First-principles data

Compound; Symmetry; Method; Result
anti-Ruddlesden-Popper Ca₄Sb₂O; I4/mmm; DFT (PBE); conventional cell volume (14 atoms) 363.3 Å³
L21 InZrCu₂; -; DFT (PBE); "unit cell volume (Z = 4) 267.2 Å³; volume per atom 16.70 Å³"
åkermanite-type MnBa₂Ge₂O₇; -; PBE+U; "conventional cell volume 414.0 Å³; number of atoms in the cell 24"
Mg6ZnGa5; Cmmm; r2SCAN meta-GGA; unit cell volume (Z = 2) 437.5 Å³
Hf4TaNbC6; C2/m; r²SCAN+rVV10+SOC; "unit cell volume 285.9 Å³; number of formula units Z 2"
Sb₂SeSTe; P2/m; PBE+D3(BJ); "cell volume 271.0 Å³; number of formula units Z 2"
WHfO₅; P1̄; r²SCAN+rVV10; cell volume V (Z = 10) 840.7 Å³
PtIrThSi₂; P4/nmm; r2SCAN meta-GGA; conventional cell volume (Z = 2) 175.1 Å³
ScPdGa; P-62m; BEEF-vdW; unit cell volume (9 atoms) 159.0 Å³
rock-salt magnesium sulphide; -; LAK; "unit cell volume 141.1 Å³; number of formula units Z 4"
Sc₂Ba₂O₅; Pbam; r2SCAN meta-GGA; "unit cell volume 281.5 Å³; number of atoms in the cell 18"
rock-salt sodium iodide; -; DFT-LDA; unit cell volume (Z = 4) 246.5 Å³